{"formula": "tetragonal NiPdF₄", "sg": "I4₁md", "xc": "r²SCAN+U", "density ρ [g cm⁻³]": 5.31, "energy above the lowest-energy combination of other phases [meV atom⁻¹]": 22}
{"formula": "CsNi2AuSe4", "sg": "Cmmm", "xc": "r²SCAN+rVV10", "density ρ [g cm⁻³]": 5.71, "energy above the lowest-energy combination of other phases [meV atom⁻¹]": 61, "cohesive energy (E_coh) [eV per atom]": 3.64}
{"formula": "Cs2YAcS4", "sg": "R-3m", "xc": "r²SCAN", "density ρ [g cm⁻³]": 4.57, "energy above the lowest-energy combination of other phases [meV atom⁻¹]": 36, "cohesive energy (E_coh) [eV per atom]": 4.73}
{"formula": "TlSe-type InGaSe₂", "xc": "r²SCAN+rVV10", "density ρ [g cm⁻³]": 5.62, "energy above the lowest-energy combination of other phases [meV atom⁻¹]": 86, "cohesive energy (E_coh) [eV per atom]": 3.35, "total DOS at the Fermi energy [per eV per atom]": 0.03}
{"formula": "monoclinic MgNiO₂(OH)₂", "sg": "Pm", "case": "treated as non-magnetic", "xc": "r²SCAN", "density ρ [g cm⁻³]": 4.11, "cohesive energy (E_coh) [eV per atom]": 4.25}
{"formula": "orthorhombic Lu₃Ir₂Si₃", "sg": "Cmcm", "xc": "r²SCAN+rVV10", "density ρ [g cm⁻³]": 11.63, "energy above the lowest-energy combination of other phases [meV atom⁻¹]": 22, "cohesive energy (E_coh) [eV per atom]": 6.52, "total DOS at the Fermi energy [per eV per atom]": 0.39}
{"formula": "orthorhombic CsPdCl₃", "sg": "Ibam", "xc": "r²SCAN+rVV10", "density ρ [g cm⁻³]": 3.86, "energy above the lowest-energy combination of other phases [meV atom⁻¹]": 48, "cohesive energy (E_coh) [eV per atom]": 3.22}
{"formula": "orthorhombic TiO₂", "sg": "Pnma", "xc": "r²SCAN", "density ρ [g cm⁻³]": 2.652, "average nearest-neighbor distance [Å]": 1.830, "a [Å]": 5.920, "b-axis length [Å]": 3.732, "lattice constant c [Å]": 9.056, "closest interatomic contact involving titanium [Å]": 1.774, "experiment": "TiO2 (rutile, P42/mnm): density = 4.23 g/cm³ (from specific gravity)"}
{"formula": "tetragonal Hf₂Ga₇", "sg": "P4/mmm", "xc": "PBE", "density ρ [g cm⁻³]": 8.80, "energy above the lowest-energy combination of other phases [meV atom⁻¹]": 28, "cohesive energy (E_coh) [eV per atom]": 3.77, "total DOS at the Fermi energy [per eV per atom]": 0.36}
{"formula": "monoclinic K₂SiSe₃", "sg": "C2/m", "xc": "r²SCAN+rVV10", "density ρ [g cm⁻³]": 3.15, "energy above the lowest-energy combination of other phases [meV atom⁻¹]": -16, "cohesive energy (E_coh) [eV per atom]": 3.59}
{"formula": "kesterite Ag₂ZnGeS₄", "sg": "I4̄", "xc": "r²SCAN", "density ρ [g cm⁻³]": 4.66, "energy above the lowest-energy combination of other phases [meV atom⁻¹]": -19, "cohesive energy (E_coh) [eV per atom]": 3.35, "experiment": "Ag2ZnGeS4 (tetragonal): density = 4.6799 g/cm³ (calculated from X-ray cell)"}
{"formula": "orthorhombic Fe₁₀Zn₃Al₃C₂", "sg": "Pmm2", "xc": "PBE", "density ρ [g cm⁻³]": 6.98, "energy above the lowest-energy combination of other phases [meV atom⁻¹]": 32, "cohesive energy (E_coh) [eV per atom]": 4.47, "total DOS at the Fermi energy [per eV per atom]": 0.79}
{"formula": "tetragonal Y₂NiAl₄Si₂", "sg": "I4/mmm", "xc": "r²SCAN", "density ρ [g cm⁻³]": 4.13, "energy above the lowest-energy combination of other phases [meV atom⁻¹]": -20, "cohesive energy (E_coh) [eV per atom]": 4.72, "total DOS at the Fermi energy [per eV per atom]": 0.33}
{"formula": "monoclinic RbNbMoO₆", "sg": "Cc", "xc": "r²SCAN", "density ρ [g cm⁻³]": 4.30, "energy above the lowest-energy combination of other phases [meV atom⁻¹]": -7, "cohesive energy (E_coh) [eV per atom]": 5.82}
{"formula": "rhombohedral ZnBr₂", "sg": "R3̄m", "xc": "r²SCAN+rVV10", "density ρ [g cm⁻³]": 4.99, "energy above the lowest-energy combination of other phases [meV atom⁻¹]": 41, "cohesive energy (E_coh) [eV per atom]": 2.52, "experiment": "cohesive energy = 162.6 kcal/mol, or 2.35 eV per atom (CdCl2 type); ZnBr2 (I41/acd): density = 4.22 g/cm³"}
{"formula": "Ti2Mn2H", "sg": "Imma", "xc": "r²SCAN", "density ρ [g cm⁻³]": 5.71, "cohesive energy (E_coh) [eV per atom]": 3.84, "total DOS at the Fermi energy [per eV per atom]": 0.58}
{"formula": "hexagonal TlVS₃", "sg": "P6₃mc", "xc": "r²SCAN+rVV10", "density ρ [g cm⁻³]": 5.31, "energy above the lowest-energy combination of other phases [meV atom⁻¹]": 101, "cohesive energy (E_coh) [eV per atom]": 4.02}
{"formula": "monoclinic Y₂Br₃", "sg": "C2/m", "xc": "r²SCAN+D4", "density ρ [g cm⁻³]": 4.61, "energy above the lowest-energy combination of other phases [meV atom⁻¹]": -14}
{"formula": "tetragonal PmAu₄Zn₂", "sg": "I4/mmm", "xc": "PBEsol", "density ρ [g cm⁻³]": 14.01, "total DOS at the Fermi energy [per eV per atom]": 0.44}
{"formula": "tetragonal KIF₄", "sg": "I4/mcm", "xc": "PBE", "density ρ [g cm⁻³]": 3.25, "cohesive energy (E_coh) [eV per atom]": 3.09}
{"formula": "monoclinic SrFe₂O₄", "sg": "P2₁/m", "xc": "r²SCAN+U", "density ρ [g cm⁻³]": 5.18}
{"formula": "B2 FeRh", "xc": "r²SCAN", "density ρ [g cm⁻³]": 9.84, "cohesive energy (E_coh) [eV per atom]": 5.29, "total DOS at the Fermi energy [per eV per atom]": 0.856}
{"formula": "Ag2BaTe2", "sg": "I4/mmm", "case": "no spin", "xc": "r²SCAN+rVV10", "density ρ [g cm⁻³]": 7.02, "cohesive energy (E_coh) [eV per atom]": 3.60}
{"formula": "hexagonal Cs₃Nb₄S₈", "sg": "P6̄", "xc": "r²SCAN", "density ρ [g cm⁻³]": 4.77, "cohesive energy (E_coh) [eV per atom]": 4.81, "total DOS at the Fermi energy [per eV per atom]": 0.26}